Calculated properties

Si–O–B–Na–Ca–Mg glass (21.8 at.% Si, 58.8 at.% O, 3.4 at.% B, 11.8 at.% Na, 2.5 at.% Ca and 1.6 at.% Mg); r2SCAN+rVV10 (remark: a learned potential made the glass); longitudinal sound speed c<sub>L</sub> 5.33 km s⁻¹; shear wave speed 3.03 km s⁻¹